Computed values

Q: What does r2SCAN meta-GGA give for zinc-blende gallium arsenide [F-43m]?
A: The unit-cell volume (Z = 4) is 182.0 Å³.